First-principles data

When beta-NaFeO2-type MgSiN2 is calculated with r²SCAN, the volume of the unit cell is 169.3 Å³ and the number of formula units Z is 4.